DFT results

Task: estimate the r2SCAN+rVV10 with HSE06 band edges result for the cubic NaI(110)/cubic YPtSb(110) heterointerface, lattice match 3.
Answer: valence band offset Ev(NaI) − Ev(YPtSb) -3.43 eV and conduction band offset Ec(NaI) − Ec(YPtSb) 0.399 eV

Q: What does r2SCAN give for orthorhombic Co3 Ni1 Y4 in Pmm2, orthorhombic?
A: The total magnetic moment per atom is 0.00 μB per atom.

Q: What does rev-vdW-DF2 give for rhombohedral C1 O1 Se1 in R3m, rhombohedral (at p = 4 GPa)?
A: The hole eff. mass (directional harmonic avg.) is 1.531 mₑ.

Q: What does r2SCAN+U give for MgCo4O8 in C2/m?
A: The total magnetic moment per atom is 0.00 μB per atom.

Task: estimate the r2SCAN+U result for orthorhombic Cr1 O4 S1 in Cmcm, orthorhombic.
Answer: absolute value of eQV_zz/h at the sulfur nucleus 1.32 MHz and position of the highest-frequency peak in the sulfur NQR spectrum 0.678 MHz

Task: estimate the r2SCAN result for Ga3BP3As in Amm2 (on the lattice of Ga3BP3Sb).
Answer: softest optical mode frequency at q = 0 (negative if unstable) 90.26 cm^-1

Task: estimate the r2SCAN result for orthorhombic Mo1 Sn2 Ti3 in Cmmm, orthorhombic.
Answer: maximum spin moment within an atomic sphere 0.35 Bohr magnetons

Task: estimate the r2SCAN result for the 119Sn Mössbauer spectrum of orthorhombic Ga6 Mg2 Sn1 in Imm2, orthorhombic.
Answer: Sn isomer shift relative to CaSnO3 or SnO2 2.82 mm/s, ΔEQ(Sn) -0.31 mm/s, principal EFG component Vzz at the Sn site 3.71 ×10²¹ V/m² and tin electric field gradient (EFG) asymmetry parameter 0.14

Q: What does HSE06 give for rhombohedral Be3 S5 Se2 Zn4 in R3m, rhombohedral?
A: The a-axis length is 3.724 angstrom, the cell length c is 64.39 angstrom, the ρ_calc is 3.909 g/cm³, the average nearest-neighbour interatomic distance is 2.233 angstrom, the shortest Be–X distance (X in the first shell) is 2.084 angstrom and the maximum first-shell Be–neighbour separation r_max is 2.273 angstrom.

Task: estimate the r2SCAN+rVV10 result for amorphous As14Sb16Se70 (at.%) (remark: a learned potential made the glass).
Answer: density d 4.76 g/cm³

Task: estimate the r2SCAN result for hexagonal Ni11 Sc3 Si4 in P6_3/mmc, hexagonal.
Answer: mean atoms-in-molecules (AIM) charge on Sc 1.59 e, mean atoms-in-molecules (AIM) charge on Ni -0.47 e and mean atoms-in-molecules (AIM) charge on Si 0.09 e

Task: estimate the HSE06 result for trigonal Ba1 In12 Se15 Sr8 in P31m, trigonal.
Answer: computed Eg 1.20 eV

Q: What does r2SCAN, from the Fermi surface give for tetragonal ordered PdIn0.5Al0.5 in P4/mmm, tetragonal?
A: The mean intraband plasma frequency is 7.41 eV.

Q: What does r2SCAN give for tetragonal Al1 Co2 Mn1 in P4/mmm, tetragonal?
A: The ε2^inter(3 eV) is 25 and the ε2^inter(5 eV) is 7.5.

Task: estimate the r2SCAN with HSE06 band edges result for CaSi/GaN(000-1) (remark: this method failed its lab check).
Answer: Schottky barrier Φn 1.28 eV and Schottky barrier Φp 1.87 eV

Task: estimate the r2SCAN+rVV10 result for BaSbAs2 in C2/m.
Answer: ρ_calc 5.72 g/cm³, crystal binding energy relative to isolated atoms 3.55 eV atom⁻¹ and D(EF) 0.052 per eV per atom